r²SCAN gives AuCsBr2 (C2/m) a conventional cell volume (8 atoms) of 453.0 Å³ and a volume per atom of 56.62 Å³. LDA gives cubic Dy<sub>2</sub>O<sub>3</sub> a conventional cell volume (80 atoms) of 1141 Å³. PBEsol predicts that TaMo3N4 (P-3m1) has a conventional cell volume of 80.01 Å³ and a number of atoms in the cell of 8. r2SCAN+D4 gives ZrCl<sub>2</sub> (C2/m) a conventional cell volume (36 atoms) of 854.3 Å³. r²SCAN gives BeZn<sub>5</sub>Te<sub>6</sub> (P3m1) a conventional cell volume of 331.4 Å³ and a number of atoms in the cell of 12. HSE06 gives RbKScSbTe<sub>4</sub> (P2/m) a conventional cell volume (8 atoms) of 280.3 Å³. r2SCAN+rVV10 predicts that LaBi<sub>6</sub>SbS<sub>12</sub> (P2<sub>1</sub>/m) has a conventional cell volume of 993.2 Å³ and a number of formula units Z of 2. r²SCAN predicts that SrBrCl (P-62m) has a conventional cell volume of 247.7 Å³, a number of atoms in the cell of 9 and a volume per atom of 27.52 Å³. PBE predicts that CaPdPb (P-62m) has a conventional cell volume (Z = 3) of 216.0 Å³. r²SCAN gives GeSi<sub>2</sub> (Cmcm) a conventional cell volume of 206.2 Å³ and a number of formula units Z of 4. r2SCAN+U+rVV10 predicts that Cr<sub>3</sub>H<sub>3</sub>SiCO<sub>6</sub> (P-3) has a conventional cell volume of 297.9 Å³ and a number of atoms in the cell of 28. r²SCAN gives Y<sub>6</sub>Cu<sub>5</sub>Ag (Cmmm) a conventional cell volume of 511.2 Å³ and a number of formula units Z of 2.